Calculated properties

RbNaAgAs (P2_1/m) by r2SCAN+rVV10 → electron effective mass m* 0.31 m_0
RbHgCrF6 (P312) by r2SCAN+U → electron effective mass m* 1.00 m_0
TlThF5 (P2_1/c) by r²SCAN → electron effective mass m* 2.20 m_0
SrN6 (P2_1/m) by PBEsol+D3 → electron effective mass m* 2.51 m_0
C14H10Br2N2 (P2_1/c) by r2SCAN+rVV10 → electron effective mass m* 2.60 m_0
PbCaZnS3 (Cmcm) by HLE16 → electron effective mass m* 0.66 m_0
BeZnGe2P2As2 (P1) by HSEsol+SOC → electron effective mass m* 0.41 m_0
NaBiHf2O6 (C2/m) by PBEsol → electron effective mass m* 1.54 m_0
ScInAl2N4 (Cm) by r²SCAN → electron effective mass m* 0.63 m_0
RbGaGeSe3 (Cmcm) by r2SCAN+rVV10 → electron effective mass m* 0.19 m_0
KIrS2 (R-3m) by r²SCAN → electron effective mass m* 0.45 m_0
BaK2SnS2Se2 (C2) by PBEsol → electron effective mass m* 0.34 m_0
silicon carbide (P3m1), +1% biaxial strain in the (11-20) plane by PBEsol → electron effective mass m* 0.35 m_0 [measured: unstrained SiC (α, P63mc): electron mass = 0.6 m_e (averaged effective mass)]
CsTiON (Pca2_1) by r²SCAN → electron effective mass m* 1.40 m_0
K3Co2O4 (C2/c) by r2SCAN+U → electron effective mass m* 2.50 m_0
SrYF5 (P4/mmm) by r²SCAN → electron effective mass m* 1.30 m_0
GeHfO3 (Pm-3m), at 3 GPa by r²SCAN → electron effective mass m* 0.29 m_0
Ba3SrZn2As2Sb2 (Pm) by r²SCAN (remark: doubtful) → electron effective mass m* 0.27 m_0
CsPOBrCl3 (P1) by PBEsol (remark: doubtful) → electron effective mass m* 3.35 m_0
InAlTe3 (Cc) by HSE06 with spin-orbit coupling where it matters, over all directions → electron effective mass m* 0.31 m_0
Li7AuN2 (Cmmm) by r²SCAN → electron effective mass m* 0.14 m_0
Ag2Cu2O3 (I4_1/amd) by r²SCAN → electron effective mass m* 2.20 m_0
Sr2SnS4 (P2_1/c) by r2SCAN+rVV10 → electron effective mass m* 0.43 m_0
YGaSe2 (Pm) by PBEsol (remark: doubtful) → electron effective mass m* 0.40 m_0